DFT results

Li3TaSSe3 in R3m was studied in DFT (LDA) (remark: doubtful), where its CBM effective mass equals 1.23 mₑ.
Within DFT-r2SCAN, Na₂CaHfSe₄ in P2/m is found to have a CBM effective mass of 0.58 mₑ.
LiInNpBr₆ in P3̄1c was studied in r2SCAN+rVV10, where its CBM effective mass equals 15.00 mₑ.
Sc4N2O3 in C2/m was studied in DFT-PBEsol (remark: doubtful), where its CBM effective mass equals 1.29 mₑ.
Within DFT-r2SCAN, SrBi2IrO6 in P21/c is found to have a CBM effective mass of 7.80 mₑ.
Within DFT-r2SCAN, Mg2Zn5O7 in R3m is found to have a CBM effective mass of 0.25 mₑ.
Within DFT-r2SCAN, cubic double perovskite Sr₂AlNbO₆ (+1.5% biaxial strain in the (001) plane) is found to have a CBM effective mass of 0.98 mₑ.
double perovskite Cs2AgInBr6 in Fm-3m was studied in r2SCAN+rVV10, where its CBM effective mass equals 0.21 mₑ.
ordered Al₀.₇₅Ga₀.₂₅O in C2 (+2% biaxial strain in the (001) plane) was studied in DFT-PBEsol (remark: doubtful), where its CBM effective mass equals 0.89 mₑ.
Within TASK, Na₂CdZnP₂ in P6̄m2 is found to have a CBM effective mass of 0.16 mₑ.
Within optPBE-vdW, C₆H₄ClN₃ in P1̄ (at 1.5 GPa) is found to have a CBM effective mass of 3.44 mₑ.
Within HSE06 with spin-orbit coupling where it matters, over all directions, InPO₄ in Pnma (carriers: electrons) is found to have a CBM effective mass of 0.46 mₑ.